DFT results

## Li4CdP2 [R3m]
r2SCAN+rVV10 results
conventional cell volume (hexagonal axes, Z = 3): 337.1 Å³
volume per atom: 16.05 Å³

## Ti3GaO [Cmcm]
MACE-MPA-0 (machine-learned potential) results
unit cell volume (Z = 4): 271.5 Å³

## Heusler LiPd2Ga [Fm-3m]
r²SCAN results
unit cell volume (16 atoms): 216.2 Å³

## Ba2Ag2S2Se [C2/m]
PET-OMat-S+D3(BJ) (machine-learned potential) results
unit-cell volume (14 atoms): 391.9 Å³
volume per atom: 27.99 Å³

## Cd7S5Te2 [R3m]
HSE results
volume of the conventional unit cell (hexagonal axes, 42 atoms): 1179 Å³

## Ag3CuSn2 [Amm2]
SevenNet-l3i5 (machine-learned potential) results
volume of the conventional unit cell: 232.3 Å³
number of atoms in the cell: 12
volume per atom: 19.36 Å³

## K2HgZnAs2 [P-6m2]
PET-OMat-S (machine-learned potential) results
cell volume V: 179.2 Å³
number of formula units Z: 1

## ZnNiP2S6 [P2_1/c]
r2SCAN+rVV10 results
volume of the unit cell (40 atoms): 774.8 Å³

## ordered Si0.5Ge0.5 [Pmna]
GFN1-xTB (tight binding) results
cell volume V: 184.3 Å³
number of atoms in the cell: 8

## CdAlSbTe [R3m]
GGA-PBEsol results
unit cell volume (hexagonal axes, Z = 3): 377.8 Å³

## MgSiPAs [Cc]
r²SCAN results
cell volume: 353.2 Å³
number of atoms in the cell: 16

## Ga4SnSb2Te [I-42m]
r2SCAN+rVV10+SOC results
unit cell volume (16 atoms): 463.4 Å³